Computed values

According to PBEsol, Ni2AgGa2 (P-3m1) has a V/N of 14.3 Å3/atom. According to r2SCAN+SOC, In4GaP4Sb (Imm2) has a V/N of 26.2 Å3/atom. According to r²SCAN, La9Sn3C2 (P-3m1) has a V/N of 29.4 Å3/atom. At the r²SCAN level, Cd3BeO4 (P-43n) shows a V/N of 12.2 Å3/atom. According to r²SCAN, Ag3Au3In2 (Pmmm) has a V/N of 18.4 Å3/atom. According to PET-OMat-S (machine-learned potential), MnFe2Ni2 (C2/m) has a V/N of 10.9 Å3/atom. According to r²SCAN, Sc2Ru2Ga (P4/mbm) has a V/N of 17.2 Å3/atom. According to r2SCAN+rVV10, Lu2SnAt2 (R-3m) has a V/N of 34.8 Å3/atom. At the r²SCAN level, Ag2InAlSe2S2 (C2) shows a V/N of 24.5 Å3/atom. At the LAK level, Cs4Au2SbP (Amm2) shows a V/N of 40.7 Å3/atom. At the r²SCAN level, SrCaAu2F8 (I422) shows a V/N of 15.0 Å3/atom. According to r²SCAN, Hf2Pt3Au (P4mm) has a V/N of 17.4 Å3/atom.